Cr3FeIr12 [P4/mmm] by r²SCAN -> number of 3d electrons per chromium atom in filled states 5.0, occupied Cr 3d band centre relative to EF -2.48 eV, number of 3d electrons per iron atom in filled states 6.5, occupied Fe 3d band centre relative to EF -3.56 eV, number of 5d electrons per iridium atom in filled states 7.9, occupied Ir 5d band centre relative to EF -3.68 eV
Al5As3Se3 [Pmm2] by PBEsol+D3(BJ) -> cell volume per atom 23.0 Å^3/atom